AgAl5Se8 in P-42m by r²SCAN+rVV10 and r²SCAN -> electron Frohlich coupling 0.528, electron polaron binding 20 meV, electron polaron mass 0.26 m_e, hole Frohlich coupling 1.36, hole polaron binding 50 meV, hole polaron mass 1.6 m_e
hexagonal elpasolite Cs2NaGaF6 by r2SCAN meta-GGA -> electron Frohlich coupling 4.32, electron polaron binding 155 meV, electron polaron mass 1.4 m_e, mean longitudinal polar phonon 34 meV
tetragonal CaAg2ZrF8 in I-4, tetragonal by r2SCAN meta-GGA -> electron Frohlich coupling 5.56, mean longitudinal polar phonon 32 meV
AgSiF5 in C2/c by r2SCAN meta-GGA -> electron Frohlich coupling 4.28, electron polaron binding 221 meV, electron polaron mass 1.7 m_e, mean longitudinal polar phonon 48 meV
cubic GeAs4S8 in F-43m, cubic by r2SCAN meta-GGA -> electron Frohlich coupling 0.801, electron polaron binding 22 meV, electron polaron mass 0.33 m_e, hole Frohlich coupling 1.30, hole polaron binding 36 meV, hole polaron mass 0.93 m_e
hexagonal Sr2Zn2Sb2O in P63/mmc, hexagonal by r2SCAN meta-GGA -> electron Frohlich coupling 0.643, electron polaron binding 18 meV, electron polaron mass 0.31 m_e, hole Frohlich coupling 0.588, hole polaron binding 17 meV, hole polaron mass 0.36 m_e
gamma-Bi2MoO6 by r2SCAN meta-GGA -> electron Frohlich coupling 3.52, electron polaron binding 191 meV, hole Frohlich coupling 4.42, hole polaron binding 242 meV, mean longitudinal polar phonon 51 meV
orthorhombic CsLi2Cl3 in Pbcn, orthorhombic by r²SCAN+rVV10 and r²SCAN -> electron Frohlich coupling 3.82, electron polaron binding 96 meV, electron polaron mass 1.0 m_e, hole Frohlich coupling 9.88, mean longitudinal polar phonon 24 meV
monoclinic Th(TeO3)2 in P21/c, monoclinic by r2SCAN meta-GGA -> electron Frohlich coupling 3.77, electron polaron binding 211 meV, mean longitudinal polar phonon 53 meV
monoclinic Sr2SmNbO6 in P21/c, monoclinic by r2SCAN meta-GGA -> electron Frohlich coupling 2.74, electron polaron binding 197 meV, mean longitudinal polar phonon 69 meV
monoclinic LiInSi2O6 in C2/c, monoclinic by r2SCAN meta-GGA -> electron Frohlich coupling 1.98, electron polaron binding 154 meV, electron polaron mass 0.69 m_e, hole Frohlich coupling 6.33, mean longitudinal polar phonon 75 meV